Computed values

| compound | space group | theory | largest electro-optic tensor element rij [pm/V] | maximum n³r [pm/V] | max. EO figure of merit n³r/εr (εr parallel to the field) [pm/V] |
|---|---|---|---|---|---|
| Ca2NbO3N | Cmc21 | r²SCAN | 15.6 | 164 | 8.98 |
| BaAs2F12 | P1, #1 | r²SCAN and r²SCAN+rVV10 | 1.96 | 5.70 | 1.17 |
| K3MnCrO8 | R3m | r²SCAN | 26.9 | 168 | 29.4 |
| GaHfSbO6 | P42nm | r²SCAN | 0.72 | 6.77 | 0.47 |
| Y2WO6 | P212121 | r²SCAN | 3.52 | 31.2 | 1.19 |
| ZnIn2Te4 | I-42m | r²SCAN and r²SCAN+rVV10 | 6.51 | 169 | 14.3 |
| cation-ordered orthorhombic TiZnN2 | - | r²SCAN | 4.79 | 98.9 | 5.95 |